Computed values

Task: estimate the DFT (r2SCAN) result for SrFeCoGe2 in I-4m2.
Answer: Vzz(Co) -1.62 ×10²¹ V/m², asymmetry parameter η of the Co EFG tensor 0.94, unsigned quadrupole coupling constant (QCC) of Co 16.4 MHz, position of the highest-frequency peak in the cobalt NQR spectrum 3.19 MHz, Vzz(Ge) 12.0 ×10²¹ V/m² and asymmetry parameter η of the Ge EFG tensor 0.36

Task: estimate the r2SCAN+rVV10 result for Rb3CaPb2Cl9 in P-3m1.
Answer: volume 33.7 Å^3/atom

Q: What does DFT (r2SCAN) give for tetragonal Au2Y5Sb in I4/mcm?
A: The absorptive part of the interband relative permittivity at 3 eV is 7.6 and the absorptive part of the interband relative permittivity at 5 eV is 6.9.

Q: What does DFT (r2SCAN) give for cubic Cr2W in Fd-3m?
A: The shear elastic modulus is 77.1 GPa, the Young's modulus is 213 GPa, the Poisson's ratio ν is 0.38, the density is 12.4 g cm⁻³, the inverse volume compressibility is 296 GPa and the Ranganathan–Ostoja-Starzewski anisotropy index is 2.5.

Q: What does HSE06+SOC give for hole-type charge carriers in hexagonal KAs4O6Br in P6/mmm?
A: The S (900 K, doping 1e+18 cm⁻³) is 734 uV/K, the S (900 K, doping 1e+19 cm⁻³) is 536 uV/K, the S (900 K, doping 1e+20 cm⁻³) is 338 uV/K and the S (900 K, doping 1e+21 cm⁻³) is 143 uV/K.

Q: What does hybrid DFT (HSE06) give for monoclinic Li4Cs4Se3S in Cm?
A: The volume is 38.3 Å^3/atom.

Q: What does DFT (r2SCAN) give for SrLa2Pt2 in P4/mbm?
A: The volume-specific absorption cross-section σ_abs/V of a small sphere in H₂O (400–700 nm) is 21 μm²/μm³ and the volume-specific absorption cross-section σ_abs/V of a small sphere in H₂O (700–1350 nm) is 6.2 μm²/μm³.

Task: estimate the DFT (r2SCAN) result for YIrGaAl4 in P4/mmm.
Answer: average Bader volume per Y atom 15.3 Å³, average Bader volume per Ir atom 42.0 Å³, average Bader volume per Ga atom 24.0 Å³ and average Bader volume per Al atom 11.2 Å³

Q: What does r2SCAN+SOC give for SrCu2GeSe4 in I222?
A: The valence-band spin splitting Δv is 7 meV, the spin-splitting coefficient αVB is 0.36 eV Å, the SOC-induced conduction-band spin splitting is 8 meV and the conduction band spin splitting parameter αc is 0.39 eV Å.

Q: What does r2SCAN+SOC give for n-type carriers in trigonal AlYbLiF6 in P-31c (remark: The undoped crystal's own electrons and holes change the coefficient by 10 μV/K or more up to 10²⁰ per cm³ at 300 K, up to 10²⁰ at 600 K and up to 10²⁰ at 900 K, and the second set's often at heavier doping and lower temperature too. Those values hang on the overlap, and on giving electrons and holes the same relaxation time. r2SCAN can close a real gap)?
A: The maximum power factor divided by relaxation time at room temperature is 2.4 ×10¹⁰ W/(m K² s), the maximum power factor divided by relaxation time at 600 K is 7.3 ×10¹⁰ W/(m K² s) and the maximum power factor divided by relaxation time at 900 K is 14 ×10¹⁰ W/(m K² s).

Q: What does r2SCAN with HSE06 band edges give for a native O interstitial in orthorhombic AlLi5O4 in Pbca?
A: The ZPL energy for hole capture by the -1 charge state is 3.75 eV, the lattice relaxation energy for hole capture by the -1 charge state is 2.48 eV, the mean phonon energy of the q → q + 1 hole-capture transition with q = -1 is 37 meV, the lower bound on the Huang–Rhys factor S for hole capture in charge state -1 is 67.8, the classical barrier ΔEb for non-radiative hole capture in the -1 charge state is 0.16 eV and the peak emission energy Eem for hole capture at charge -1 (if radiative) is 1.28 eV.

Q: What does r2SCAN+U give for wolframite-type FeMoO4 in P2/c?
A: The volume is 10.8 Å^3/atom.